{"compound": "Tl2PbNb2O7", "space_group": "C2/m", "method": "r²SCAN+rVV10", "electron DOS effective mass [m0]": 2.2, "NC (300 K) [per cm³]": 8.1e+19, "energy separation to the next conduction band [eV]": 0.00, "mh* [m0]": 0.67, "hole density-of-states effective mass [m0]": 1.2, "valence band effective density of states Nv at 300 K [per cm³]": 3.2e+19}
{"compound": "3R-molybdenum sulfide selenide", "space_group": "R3m", "method": "r²SCAN+rVV10 and r²SCAN", "remark": "signs depend on the cell's orientation", "piezoelectric tensor component e15 [C/m2]": 0.09, "piezoelectric tensor component e22 [C/m2]": -0.54, "piezoelectric tensor component e31 [C/m2]": 0.03, "piezoelectric tensor component e33 [C/m2]": 0.37}
{"compound": "La4GeTe3", "space_group": "Cmmm", "method": "r²SCAN+rVV10", "interband imaginary permittivity ε″ at 3 eV": 5.3, "interband imaginary permittivity ε″ at 5 eV": 9.2}
{"compound": "Sr2In2Bi2P", "space_group": "C2/m", "method": "r²SCAN+rVV10", "shear modulus G [GPa]": 19.0, "tensile modulus [GPa]": 49.0, "ν": 0.29, "crystallographic density Dx [g/cm3]": 6.63, "bulk modulus (K) [GPa]": 38.2, "universal anisotropy": 1.5}
{"compound": "Sr2Pd", "space_group": "I4/mmm", "method": "r2SCAN", "remark": "without LO-TO splitting", "highest Γ-point phonon frequency [cm-1]": 135}
{"compound": "Pd9Ni2Se", "space_group": "P4/mmm", "method": "MACE-MPA-0 (machine-learned potential)", "remark": "without LO-TO splitting", "highest Γ-point phonon frequency [cm-1]": 208}
{"compound": "Ra3CdGe2O8", "space_group": "P-3m1", "method": "r²SCAN shifted to the HSE06 gap", "ordinary-ray index of refraction at a wavelength of 589 nm": 1.88, "index of refraction along c at a wavelength of 589 nm": 1.93}
{"compound": "Mg2PdSn2", "space_group": "C2/m", "method": "r2SCAN", "mean Mg Bader volume [Å3]": 7.4, "mean Pd Bader volume [Å3]": 29.1, "mean Sn Bader volume [Å3]": 33.2}